First-principles data

Calculations on orthorhombic S4Tm2Zn(100) [Pnma] (top layer Tm, then 2 S, from the bulk band edges) with HSE06 hybrid DFT (remark: 4f levels left out) yield a CBM depth below vacuum of 3.8 eV.